Calculations on HfIr2Sc [Fm-3m] with SCAN yield a volume of the unit cell of 265.2 Å³ and a number of atoms in the cell of 16.